{"compound": "SrSnO3 (strontium tin oxide)", "space_group": "Imma, no. 74", "method": "r²SCAN", "cell volume [Å³]": 266.7, "number of atoms in the cell": 20, "volume per atom [Å³]": 13.34}
{"compound": "Cu2ScV", "space_group": "P4/mmm, no. 123", "method": "SevenNet-l3i5 (machine-learned potential)", "unit-cell volume (Z = 1) [Å³]": 61.50}
{"compound": "Hf2Ir3Y2", "space_group": "R-3m, no. 166", "method": "SevenNet-0 (machine-learned potential)", "remark": "doubtful: it relaxed to a cell whose proportions differ from the given one's by over 8%", "unit cell volume (hexagonal axes) [Å³]": 464.7, "number of formula units Z": 3, "volume per atom [Å³]": 22.13}
{"compound": "Al8DyMn4", "space_group": "I4/mmm, no. 139", "method": "r²SCAN", "conventional cell volume [Å³]": 401.2, "number of atoms in the cell": 26}
{"compound": "ScAuAg2", "space_group": "I4/mmm", "method": "PET-OMat-S (machine-learned potential)", "volume of the unit cell (8 atoms) [Å³]": 146.9}
{"compound": "B2 TaW", "method": "EAM (force field)", "unit cell volume (Z = 1) [Å³]": 33.55}
{"compound": "C4Co", "space_group": "Pmmm, no. 47", "method": "r2SCAN+rVV10", "cell volume V (5 atoms) [Å³]": 39.65}
{"compound": "NTiV2", "space_group": "P4/nmm, no. 129", "method": "r2SCAN+D3(BJ)-ATM", "conventional cell volume [Å³]": 92.12, "number of formula units Z": 2}
{"compound": "Ga6Se5Te", "space_group": "Cm, no. 8", "method": "r2SCAN+D3(BJ)", "cell volume V (24 atoms) [Å³]": 612.8}
{"compound": "C2CdN2S2", "space_group": "P21/c, no. 14", "method": "HSE06+D3(BJ)", "cell volume V (14 atoms) [Å³]": 252.7}
{"compound": "NiPtSi", "space_group": "P4/nmm, no. 129", "method": "MACE-MPA-0 (machine-learned potential)", "volume of the unit cell (6 atoms) [Å³]": 77.16}
{"compound": "NdZnSbO", "space_group": "P4/nmm", "method": "MACE-MPA-0 (machine-learned potential)", "unit-cell volume (8 atoms) [Å³]": 168.6}